First-principles data

Task: estimate the r2SCAN result for LaYNi2Ge2 [P-3m1].
Answer: perceptual lightness L* 74, a* 10, color parameter b* 9 and chroma in the CIE L*a*b* colour space 13

Q: What does r2SCAN give for Pd₂SnBi [Pmmn, no. 59]?
A: The ΔE_f is -0.39 eV/atom.

Task: estimate the r2SCAN+rVV10 result for PdTe(101̄0) [P6₃/mmc] on PbTiO₃(100) [P4mm].
Answer: shortest nearest-neighbour distance across the interface 3.00 Å and interfacial dipole energy -0.0837 eV

Q: What does r2SCAN+rVV10 with HSE06 band edges give for O_P in SrCa₂P₂ [P3̄m1, no. 164] (in the growth that favours it most)?
A: The charge-state +1 formation energy (E_F at the VB maximum) is -0.15 eV, the charge-state 0 formation energy (E_F at the VB maximum) is 1.66 eV and the charge-state -1 formation energy (E_F at the VB maximum) is 4.07 eV.

Q: What does HSE06 give for C₄H₁₀Sb [P1̄, no. 2]?
A: The calculated band gap is 1.88 eV.

Task: estimate the r2SCAN result for Mg₄RuPtGe₂ [P6̄m2, no. 187].
Answer: density of states at the Fermi level 0.21 per eV per atom

Task: estimate the r2SCAN+rVV10 result for amorphous (ZnO)₀.₈₈₃(Ga₂O₃)₀.₁₁₇ (remark: a learned potential made the glass; this method failed its lab check; its conductivities tend to be low).
Answer: Allen–Feldman thermal conductivity κ_AF at T = 100 K 0.468 W/m-K, Allen–Feldman thermal conductivity κ_AF at T = 150 K 0.585 W/m-K, Allen–Feldman thermal conductivity κ_AF at T = 200 K 0.659 W/m-K, Allen–Feldman thermal conductivity κ_AF at T = 250 K 0.709 W/m-K, Allen–Feldman thermal conductivity κ_AF at T = 400 K 0.784 W/m-K and Allen–Feldman thermal conductivity κ_AF at T = 500 K 0.806 W/m-K

Task: estimate the r2SCAN result for BaCr4S7 [P21/c].
Answer: energy above the convex hull 8 meV/atom, cohesive energy per atom 4.36 eV/atom and density ρ 4.10 g cm⁻³

Q: What does r2SCAN give for ordered Ga₀.₅Al₀.₅PO₄ [C2, no. 5]?
A: The electron effective mass m_e* at 15° from the (001) normal is 0.60 m0 and the m_e* perpendicular to that axis is 0.57 m0.

Task: estimate the r2SCAN with spin–orbit coupling result for Sr₃BN₃ [P4/mmm, no. 123].
Answer: r2SCAN band gap with spin-orbit coupling 0.85 eV

Q: What does r2SCAN give for LaPd₅Ag₂ [I4/mmm, no. 139]?
A: The ⟨q_Bader⟩(La) is 1.47 e, the ⟨q_Bader⟩(Pd) is -0.34 e and the ⟨q_Bader⟩(Ag) is 0.10 e.

Q: What does r2SCAN+rVV10 give for NF3 [R3m]?
A: The ΔE_f is -0.57 eV/atom.

Task: estimate the r2SCAN+U and HSE06 result for NiSn(PO₄)₂ [P2₁/m, no. 11].
Answer: optical permittivity ε_opt 2.99, ionic permittivity 3.81, refractive index n 1.73, double refraction 0.033, optical reflectivity at photon energies below E_g 0.071 and α_e 13.2 Å³ per formula unit

Q: What does r2SCAN with spin–orbit coupling give for valence-band holes in PbS₃ [P2₁/m, no. 11] (remark: The undoped crystal's own electrons and holes change the coefficient by 10 μV/K or more up to 10¹⁸ per cm³ at 600 K and up to 10¹⁹ at 900 K, and the second set's often at heavier doping and lower temperature too. Those values hang on the gap, and on giving electrons and holes the same relaxation time. r2SCAN usually makes a gap too narrow. HSE06 gives these bands a gap of 0.60 eV)?
A: The Seebeck coefficient S at T = 300 K and doping concentration 1e+18 cm⁻³ is 386 μV/K, the Seebeck coefficient S at T = 300 K and doping concentration 1e+19 cm⁻³ is 198 μV/K, the Seebeck coefficient S at T = 300 K and doping concentration 1e+20 cm⁻³ is 62 μV/K and the Seebeck coefficient S at T = 300 K and doping concentration 1e+21 cm⁻³ is 33 μV/K.

Task: estimate the r2SCAN result for La₃Ta₂O₂N₅ [I4/mmm, no. 139].
Answer: C11 321 GPa, C12 142 GPa, C13 140 GPa, C33 345 GPa, C44 98.4 GPa and C66 115 GPa

Task: estimate the PBEsol result for PtPbPO₆ [P312, no. 149] (remark: without LO-TO splitting).
Answer: highest Γ-point phonon frequency 711 cm^-1